{"formula": "Tl2AgVSe4", "sg": "Fddd", "xc": "HSE", "theoretical band gap [eV]": 1.69}
{"formula": "Al2CF2", "sg": "I-4m2", "xc": "HSE", "theoretical band gap [eV]": 2.83}